orthorhombic Ba2MnTe3 (space group Cmcm) by r2SCAN+rVV10 → highest spin moment in any atom-centred sphere 4.31 Bohr magnetons
YSc2Zn3 (space group P4/mmm) by r2SCAN meta-GGA → ε″ (interband, 0.5 eV) 14, ε″ (interband, 0.75 eV) 7.0, ε″ (interband, 1 eV) 8.0, ε″ (interband, 1.25 eV) 18, ε″ (interband, 1.5 eV) 21, ε″ (interband, 2 eV) 18